Crystal  Space group  Theory  Result
CsAgPdCl6  P312, No. 149  r2SCAN+rVV10  nearest-neighbour bond length d(Pd–Cl) 2.33 Å; nearest-neighbour bond length d(Ag–Cl) 2.71 Å; nearest-neighbour bond length d(Cs–Cl) 3.41 Å
tilasite (CaMg(AsO4)F)  -  r²SCAN  nearest-neighbour bond length d(As–O) 1.69 Å; nearest-neighbour bond length d(Mg–F) 1.91 Å; nearest-neighbour bond length d(Ca–F) 2.24 Å
IrN2Cl4  P-1  r2SCAN+rVV10  minimum N–N interatomic distance 1.09 Å; nearest-neighbour bond length d(Ir–Cl) 2.28 Å
CrGeSe4  C2/m  r2SCAN+rVV10  nearest-neighbour bond length d(Cr–Se) 2.49 Å; nearest-neighbour bond length d(Ge–Se) 2.54 Å
lithium indium molybdate  P21/c, No. 14  r²SCAN  nearest-neighbour bond length d(Mo–O) 1.71 Å; nearest-neighbour bond length d(Li–O) 1.97 Å; nearest-neighbour bond length d(In–O) 2.11 Å
Ni2Cu3Zn3  P-62m, No. 189  r²SCAN  nearest-neighbour bond length d(Ni–Zn) 2.41 Å; nearest-neighbour bond length d(Ni–Cu) 2.58 Å
0D cesium antimony iodide  -  r2SCAN+rVV10  nearest-neighbour bond length d(Sb–I) 2.89 Å; nearest-neighbour bond length d(Cs–I) 4.14 Å
Zr3NiPt2Al3  P-62m, No. 189  r²SCAN  nearest-neighbour bond length d(Ni–Al) 2.47 Å; nearest-neighbour bond length d(Pt–Al) 2.73 Å; nearest-neighbour bond length d(Zr–Pt) 2.80 Å
MnV(PO4)2F2  P-1  r2SCAN+U  nearest-neighbour bond length d(P–O) 1.52 Å; nearest-neighbour bond length d(V–F) 1.82 Å; nearest-neighbour bond length d(Mn–O) 1.90 Å
Zr2IrGe  P21/m, No. 11  r²SCAN  nearest-neighbour bond length d(Ir–Ge) 2.64 Å; nearest-neighbour bond length d(Zr–Ir) 2.72 Å
BaPd3Pt2  P6/mmm, No. 191  r²SCAN  nearest-neighbour bond length d(Pd–Pt) 2.68 Å; nearest-neighbour bond length d(Ba–Pt) 3.25 Å
Li2ScO2F  Pmmn, No. 59  r²SCAN  nearest-neighbour bond length d(Li–F) 1.99 Å; nearest-neighbour bond length d(Sc–O) 2.04 Å
La2Pd9Al16  Immm  r²SCAN  nearest-neighbour bond length d(Pd–Al) 2.49 Å; nearest-neighbour bond length d(La–Pd) 3.31 Å
LuFe6Sn6  P6/mmm, No. 191  r²SCAN  minimum Fe–Fe interatomic distance 2.70 Å; nearest-neighbour bond length d(Fe–Sn) 2.70 Å; nearest-neighbour bond length d(Lu–Sn) 2.99 Å
Y5GaTe5  C2/m, No. 12  r2SCAN+rVV10  nearest-neighbour bond length d(Y–Ga) 2.90 Å; nearest-neighbour bond length d(Y–Te) 3.01 Å
CeNiSb2  P21/m, No. 11  r²SCAN  nearest-neighbour bond length d(Ni–Sb) 2.52 Å; nearest-neighbour bond length d(Ce–Ni) 3.03 Å; minimum Sb–Sb interatomic distance 3.11 Å
CuPdF5  Immm, No. 71  r²SCAN  nearest-neighbour bond length d(Cu–F) 1.81 Å; nearest-neighbour bond length d(Pd–F) 1.95 Å
Ca3Au7Ge4  Imm2, No. 44  r²SCAN  nearest-neighbour bond length d(Au–Ge) 2.53 Å; minimum Ge–Ge interatomic distance 2.60 Å; minimum Au–Au interatomic distance 2.81 Å; nearest-neighbour bond length d(Ca–Au) 3.05 Å
Y7Pt2Bi2  Imm2  r²SCAN  nearest-neighbour bond length d(Y–Pt) 2.89 Å; nearest-neighbour bond length d(Y–Bi) 3.17 Å
YCo2SnC  Cmcm, No. 63  r²SCAN  nearest-neighbour bond length d(Co–C) 1.71 Å; nearest-neighbour bond length d(Co–Sn) 2.53 Å; nearest-neighbour bond length d(Y–C) 2.67 Å
Cr4ZnAlC2  P-6m2, No. 187  r²SCAN  nearest-neighbour bond length d(Cr–C) 1.97 Å; nearest-neighbour bond length d(Cr–Al) 2.67 Å; nearest-neighbour bond length d(Cr–Zn) 2.68 Å
CaAg2Ge  P4/nmm, No. 129  r²SCAN  nearest-neighbour bond length d(Ag–Ge) 2.62 Å; nearest-neighbour bond length d(Ca–Ge) 3.07 Å
Ra4PBr4  C2/m, No. 12  r2SCAN+rVV10  nearest-neighbour bond length d(Ra–P) 3.24 Å; nearest-neighbour bond length d(Ra–Br) 3.37 Å
ScNi2Zn4  I4/mmm, No. 139  r²SCAN  minimum Zn–Zn interatomic distance 2.44 Å; minimum Ni–Ni interatomic distance 2.45 Å; nearest-neighbour bond length d(Sc–Zn) 2.68 Å
YPd3In2  P-3m1, No. 164  r²SCAN  nearest-neighbour bond length d(Pd–In) 2.71 Å; nearest-neighbour bond length d(Y–Pd) 2.91 Å
NpOF  Pmmn, No. 59  r²SCAN  nearest-neighbour bond length d(Np–O) 2.32 Å; nearest-neighbour bond length d(Np–F) 2.53 Å
Ba7Ca5  Cmmm, No. 65  r²SCAN  minimum Ca–Ca interatomic distance 3.97 Å; nearest-neighbour bond length d(Ba–Ca) 4.05 Å; minimum Ba–Ba interatomic distance 4.28 Å
CaNi4Au8  I4/mmm, No. 139  r²SCAN  nearest-neighbour bond length d(Ni–Au) 2.61 Å; minimum Ni–Ni interatomic distance 2.61 Å; nearest-neighbour bond length d(Ca–Au) 2.99 Å
TaCoRu  P63/mmc, No. 194  r²SCAN  nearest-neighbour bond length d(Ta–Co) 2.44 Å; minimum Ru–Ru interatomic distance 2.64 Å
C20H24N4O6  P-1  r2SCAN+rVV10  nearest-neighbour bond length d(H–N) 1.02 Å; nearest-neighbour bond length d(H–O) 1.07 Å; nearest-neighbour bond length d(C–H) 1.08 Å; nearest-neighbour bond length d(C–O) 1.23 Å; minimum C–C interatomic distance 1.33 Å; nearest-neighbour bond length d(C–N) 1.34 Å
potassium tetrachlorocobaltate  P21/c, No. 14  r2SCAN+U+rVV10  nearest-neighbour bond length d(Co–Cl) 2.27 Å; nearest-neighbour bond length d(K–Cl) 3.07 Å
CaEu2TeO6  R-3, No. 148  r²SCAN  nearest-neighbour bond length d(Te–O) 1.94 Å; nearest-neighbour bond length d(Ca–O) 2.29 Å; nearest-neighbour bond length d(Eu–O) 2.48 Å